Simulation summary

## Tl2NdTbS4 (P2/m)
HSE06 results
remark: 4f levels left out
computed band gap: 2.1 eV

## AlN(10-10) on a Ba2TiSi2O8(110) substrate
r2SCAN+rVV10 with HSE06 band edges results
valence offset (film less substrate): 1.60 eV
conduction offset (film less substrate): 1.39 eV

## weberite-type Ba2U2O7
r2SCAN+U results
net moment: 0.0 μB per atom

## NaLiHgO2 (P3m1)
r2SCAN results
nearest neighbours (Li–O): 1.95 Å
nearest neighbours (Hg–O): 2.18 Å
nearest neighbours (Na–O): 2.32 Å

## MgFeSn2O6 (P1)
HSE06 results
sizes of the largest moments within atomic spheres (Fe): 3.43 μB

## stannic fluoride (I4/mmm), for T = 300 K
r2SCAN+rVV10 results
frequency below which heat is carried in 100 nm grains (50%): 87 cm-1
frequency below which heat is carried in 100 nm grains (90%): 201 cm-1

## SrCu2S2 (I4/mmm)
HSE06 results
computed band gap: 2.0 eV

## ZrNbTc2 (Fm-3m), (331) surface
r2SCAN results
work function: 3.9 eV

## cobalt metaborate (C2/c)
r2SCAN+U results
quadrupole coupling size (B): 0.576 MHz
highest NQR line (B): 0.312 MHz

## VNiAs (P-62m)
r2SCAN results
energy of formation: -0.5 eV per atom

## LaPd2Cd (R-3m)
PBEsol results
energy of formation: -0.6 eV per atom

## Pt2Si2.25Sn0.75 (P63/mmc), random substitutional alloy
r2SCAN results
remark: The cell didn't keep the structure that is given, since its atoms lie 0.34 Å (rms) from their sites, so its values are those of a distorted form
energy of formation: -0.5 eV per atom

## Be2CuInTe4 (I-42m)
LDA results
remark: doubtful
static permittivity: 12

## CaMg3O4 (Cmmm)
AFQMC results
cohesive energy: 5.187 eV/atom

## Mg4PdAg5 (C2/m)
r2SCAN results
mean Bader basin volume (Mg): 6.1 Å³
mean Bader basin volume (Pd): 26.5 Å³
mean Bader basin volume (Ag): 24.6 Å³

## LiTl2Pu3O12 (R-3m)
r2SCAN results
electron mass (in the ab plane): 1.9 m_e

## CaFeIn (Imma)
r2SCAN results
energy of formation: -0.3 eV per atom

## Ni3In (I4/mmm)
r2SCAN results
mean Bader basin volume (Ni): 12.1 Å³
mean Bader basin volume (In): 14.3 Å³

## CdSnP2(101) on Te(10-10)
r2SCAN+rVV10 results
work of separation: 0.58 J/m²
shortest distance across: 2.50 Å
interface dipole: -0.32 eV

## HgZn2S2Se (R3m)
Stillinger-Weber (force field) results
bulk modulus: 77 GPa

## monoclinic hafnium(IV) oxide (P21/c), defect pair of a substitutional Sn impurity at the Hf site and a substitutional Al impurity at the Hf site
PBE0 results
remark: the host may rearrange around Al_Hf–Sn_Hf(+1); the host may rearrange around Al_Hf(+1)
binding energy (positive if they attract) (Al_Hf(+1) + Sn_Hf(0) → Al_Hf–Sn_Hf(+1)): 0.15 eV

## CdHg2MnS4 (Cm)
PBEsol results
remark: not the ground state
energy of formation: -0.4 eV per atom

## PbB2SnO6 (R-3), +3% uniaxial strain along [0001]
HSE06+BSE results
binding energy of the lowest direct exciton: 0.687 eV
energy of the lowest bright exciton: 4.896 eV
refractive index at 589 nm with excitons: 2.070

## Y2CoNiSi4 (Amm2)
r2SCAN results
plasma frequency: 4.55 eV
rms Fermi velocity: 5.66 ×10⁵ m/s
resistivity times mean free path: 14.0 ×10⁻¹⁶ Ω m²
lowest plasma frequency: 2.56 eV
highest plasma frequency: 5.49 eV
resistivity times mean free path along best axis: 9.49 ×10⁻¹⁶ Ω m²